Ni4Pd3Cu (P4mm, #99)
functional: PBEsol+DMFT at 600 K with a fixed double counting, paramagnetic
mass enhancement by DMFT: 2.06
electronic heat capacity coefficient γ by DMFT, per formula unit: 73.9 mJ/(mol K²)
paramagnet's largest lasting local moment along one axis by DMFT: 0.50 μB